DFT results

Within PBEsol+DMFT, Ni5GaSe2 (I4/mmm) is found to have a maximum dynamically screened moment of a d shell in the paramagnetic state of 0.091 μ_B, a max. d-shell μ_inst of 1.026 μ_B and a quasiparticle mass enhancement 1/Z of 1.403. A (110)-oriented surface of RhCrTi2 (P4/mmm) (4.2-Å-thick slab) was studied in PBEsol+DMFT, where its maximum dynamically screened moment of a d shell in the paramagnetic state equals 0.578 μ_B, its max. d-shell μ_inst equals 2.141 μ_B and its quasiparticle mass enhancement 1/Z equals 1.331. Within PBEsol+DMFT, Al5PtTi (P4/mmm) is found to have a maximum dynamically screened moment of a d shell in the paramagnetic state of 0.227 μ_B, a max. d-shell μ_inst of 1.670 μ_B and a quasiparticle mass enhancement 1/Z of 1.128. The point defect Cl_S (next to 3 Nb) in PtNbS4 (P-3m1) (1 of 16 replaced) was studied in PBEsol+DMFT, where its maximum dynamically screened moment of a d shell in the paramagnetic state equals 0.321 μ_B and its max. d-shell μ_inst equals 1.684 μ_B. Within PBEsol+DMFT, Ca2IrNi3P4 (P-4m2) is found to have a maximum dynamically screened moment of a d shell in the paramagnetic state of 0.149 μ_B, a max. d-shell μ_inst of 0.997 μ_B and a quasiparticle mass enhancement 1/Z of 1.165. CuCo3CaB (P6/mmm) (ε_biax = +1.5% in the (0001) plane, all other strains zero) was studied in PBEsol+DMFT, where its maximum dynamically screened moment of a d shell in the paramagnetic state equals 0.568 μ_B, its max. d-shell μ_inst equals 1.473 μ_B and its quasiparticle mass enhancement 1/Z equals 2.043. CsCl-type AlRu was studied in PBEsol+DMFT, where its maximum dynamically screened moment of a d shell in the paramagnetic state equals 0.129 μ_B, its max. d-shell μ_inst equals 1.407 μ_B and its quasiparticle mass enhancement 1/Z equals 1.205. Within PBEsol+DMFT, MnTiSe4 (C2/m) is found to have a maximum dynamically screened moment of a d shell in the paramagnetic state of 3.145 μ_B and a max. d-shell μ_inst of 3.381 μ_B.